Ni3Sb in P63/mmc; DFT (PBEsol); conventional cell volume: 99.46 Å³; number of atoms in the cell: 8